Calculated properties

r²SCAN shifted to the HSE06 gap run on TmSeF in Pnma, No. 62 finished: n(0) = 2.18, high-frequency dielectric constant = 4.77, index of refraction n for 589 nm light = 2.27, Δn(λ → ∞) = 0.217, optical birefringence at 589 nm = 0.257, Abbe no. = 18
r²SCAN+U shifted to the HSE06 gap run on NpUBa2O6 in P-1, No. 2 finished: n(0) = 2.08, high-frequency dielectric constant = 4.35, index of refraction n for 589 nm light = 2.20, Δn(λ → ∞) = 0.034, optical birefringence at 589 nm = 0.061, threshold energy for direct absorption of 1 per micrometer = 2.36 eV
r²SCAN shifted to the HSE06 gap run on AgTiO5P in C2/c, No. 15 finished: n(0) = 2.06, high-frequency dielectric constant = 4.25, index of refraction n for 589 nm light = 2.15, Δn(λ → ∞) = 0.280, optical birefringence at 589 nm = 0.348, Abbe no. = 13
r²SCAN shifted to the HSE06 gap run on NiBaNaH3 in P63/mmc, No. 194 finished: n(0) = 2.50, high-frequency dielectric constant = 6.27, index of refraction n for 589 nm light = 2.96, Δn(λ → ∞) = 0.571, optical birefringence at 589 nm = 1.005, threshold energy for direct absorption of 1 per micrometer = 2.49 eV